| Compound | Symmetry | Functional | Result |
|---|---|---|---|
| Ba4ZnGaN4 | Cmmm, no. 65 | optB86b-vdW | unit-cell volume (Z = 2) 440.6 Å³ |
| NaLiMgZn2Sn2S8 | P-4 | DFT-r2SCAN | unit-cell volume (Z = 1) 348.0 Å³ |
| LuRu2P2 | I4/mmm | MS-PBEl | unit-cell volume (Z = 2) 150.6 Å³ |
| rock-salt lanthanum mononitride | Fm-3m, no. 225 | SCAN | unit-cell volume 148.5 Å³; number of atoms in the cell 8; volume per atom 18.56 Å³ |
| Pb2SnS3 | Immm, no. 71 | DFT-PBEsol | unit-cell volume 300.6 Å³; number of atoms in the cell 12 |
| Nb3In | P4/mmm, no. 123 | DFT-PBEsol | unit-cell volume (4 atoms) 73.42 Å³ |
| Li2AgH3 | C2/m, no. 12 | SevenNet-0+D3(BJ) (machine-learned potential) | unit-cell volume 193.3 Å³; number of formula units Z 4 |
| BaO3 | Aea2 | DFT-r2SCAN | unit-cell volume (16 atoms) 268.2 Å³ |
| NiPdZn2As2 | P-4m2, no. 115 | DFT-PBEsol | unit-cell volume (6 atoms) 95.05 Å³; volume per atom 15.84 Å³ |
| Bi3Te | Pmmm, no. 47 | DFT (LDA) | unit-cell volume 129.0 Å³; number of atoms in the cell 4 |
| Ba3PbV2O8 | Amm2, no. 38 | DFT-r2SCAN | unit-cell volume 415.3 Å³; number of formula units Z 2 |
| C10H4Cl4O2 | I4_1/a, no. 88 | r²SCAN+rVV10 | unit-cell volume (Z = 8) 2314 Å³ |
| Sr2Ir3Zn2 | C2/m, no. 12 | DFT-r2SCAN | unit-cell volume 282.7 Å³; number of atoms in the cell 14 |
| BaIBr | Pnma | MS0 | unit-cell volume (Z = 4) 461.6 Å³ |
| MnCoGe | Pnma | DFT-r2SCAN | unit-cell volume (12 atoms) 155.6 Å³ |
| MnAs2P2 | C2/c | DFT-PBE | unit-cell volume (Z = 4) 338.8 Å³; volume per atom 16.94 Å³ |
| Rb2CuFeCl6 | Fm-3m, no. 225 | HSE06+D3 | unit-cell volume 932.4 Å³; number of formula units Z 4; volume per atom 23.31 Å³ |
| CuAl5 | P-3m1 | DFT (LDA) | unit-cell volume 89.00 Å³; number of atoms in the cell 6 |
| LaYMn4Ge4 | P4/mmm, no. 123 | DFT-r2SCAN | unit-cell volume (Z = 1) 189.0 Å³; volume per atom 18.90 Å³ |
| LuAlTa2Se8 | Cm, no. 8 | DFT-PBEsol | unit-cell volume (Z = 2) 619.5 Å³ |
| MgGeO3 | Cm | DFT-PBE | unit-cell volume 224.7 Å³; number of atoms in the cell 20 |
| In2AlP3 | P3m1, no. 156 | DFT (LDA) | unit-cell volume 138.3 Å³; number of atoms in the cell 6 |
| Zn2Si2P2SbAs | C2, no. 5 | DFT-r2SCAN | unit-cell volume 343.7 Å³; number of atoms in the cell 16 |
| La3AsS | P2_1/m, no. 11 | DFT-PBEsol | unit-cell volume (Z = 2) 282.1 Å³ |
| Sc3NiAl3B2 | P-62m, no. 189 | DFT-r2SCAN | unit-cell volume (Z = 1) 127.4 Å³ |
| TaMoN2 | Imm2, no. 44 | DFT-r2SCAN | unit-cell volume (8 atoms) 83.80 Å³; volume per atom 10.47 Å³ |
| CdMg2Zn2S2Te3 | Cm, no. 8 | SOGGA | unit-cell volume 533.9 Å³; number of atoms in the cell 20 |
| diamond cubic elemental silicon | Fd-3m, no. 227 | DFT-PBEsol | unit-cell volume (8 atoms) 161.0 Å³ |
| iron orthotantalate (FeTaO4) | Cmmm, no. 65 | r²SCAN+U | unit-cell volume (12 atoms) 134.2 Å³; volume per atom 11.18 Å³ |
| TiSi3O8 | C2/m, no. 12 | SevenNet-l3i5 (machine-learned potential) | unit-cell volume (24 atoms) 206.2 Å³ |
| VAgSi2 | P4/mmm | DFT-HSE06 | unit-cell volume 58.66 Å³; number of formula units Z 1 |
| GaInAsN | Pmm2 | PET-OMat-S (machine-learned potential) | unit-cell volume (Z = 1) 77.86 Å³; volume per atom 19.47 Å³ |